Simulation summary

Pb₃Cd₂S₂Se₃ in R3m
functional: GGA-PBEsol
volume of the conventional unit cell (hexagonal axes): 742.4 Å³
number of formula units Z: 3

Fe₂Ge₂Si in P4/mmm
functional: r²SCAN
unit cell volume (5 atoms): 62.45 Å³

BaCuGaP₂ in P3m1
functional: r²SCAN
volume of the unit cell: 108.2 Å³
number of formula units Z: 1

Nb3Ir5 in Amm2
functional: MS1
unit cell volume (Z = 2): 241.1 Å³

COSe in R3m
functional: r2SCAN+rVV10
volume of the unit cell (hexagonal axes, 9 atoms): 198.2 Å³

NiAgCu₃ in Cm
functional: GGA-PBEsol
unit-cell volume: 121.7 Å³
number of formula units Z: 2

Cu₂Fe₃PdO₈ in R3̄m
functional: r²SCAN
volume of the conventional unit cell (hexagonal axes, Z = 3): 449.4 Å³
volume per atom: 10.70 Å³

TiV2NbO8 in Pmmm
functional: GGA-PBE
cell volume (12 atoms): 129.0 Å³
volume per atom: 10.75 Å³

In4AlN5 in Cm
functional: GFN1-xTB (tight binding)
unit-cell volume: 324.8 Å³
number of formula units Z: 2

α-Zn₂V₂O₇ in C2/c
functional: r²SCAN
unit cell volume: 582.1 Å³
number of atoms in the cell: 44

ZnCoC4N4Se4 in I-4
functional: GGA-PBEsol
unit-cell volume (Z = 2): 590.9 Å³
volume per atom: 21.10 Å³

AgAsO₃ in C2/c
functional: PET-OMAD-S (machine-learned potential)
cell volume V (Z = 8): 577.8 Å³

MgZn₇O₈ in P3m1
functional: GGA-PBEsol
unit cell volume (16 atoms): 188.6 Å³

Cu₇Pd₂₄InS₁₄ in Cm
functional: r²SCAN
unit cell volume (92 atoms): 1422 Å³

Sc₂RhZn in P4/mmm
functional: LDA
cell volume V (Z = 1): 66.21 Å³
volume per atom: 16.55 Å³

MgPt₃O₆ in R3
functional: HSE
volume of the conventional unit cell (hexagonal axes): 340.8 Å³
number of atoms in the cell: 30

Pd₂Ag₂Al in I4/mmm
functional: EAM (force field)
remark: doubtful: it relaxed to a cell whose proportions differ from the given one's by over 8%
volume of the conventional unit cell (10 atoms): 159.3 Å³
volume per atom: 15.93 Å³

Be4TeO7 in F-43m
functional: r²SCAN
volume of the conventional unit cell (Z = 4): 435.9 Å³

In₅P₂As₂Sb in R3m
functional: r²SCAN
unit-cell volume (hexagonal axes): 859.2 Å³
number of formula units Z: 3

SbCl₂F in P1̄
functional: r2SCAN+rVV10
unit-cell volume: 193.8 Å³
number of atoms in the cell: 8

infinite-layer SrCuO2 in P4/mmm
functional: GGA-PBEsol
cell volume V: 52.05 Å³
number of atoms in the cell: 4

Fe4PtNi3 in I4/mmm
functional: PET-OMat-S (machine-learned potential)
cell volume V (Z = 2): 191.4 Å³

MgCl₂·H₂O in P2₁
functional: rev-vdW-DF2
unit cell volume: 181.7 Å³
number of formula units Z: 2
volume per atom: 15.14 Å³

Ca₂GeO₄ in Pbam
functional: vdW-DF-cx
unit cell volume (14 atoms): 167.8 Å³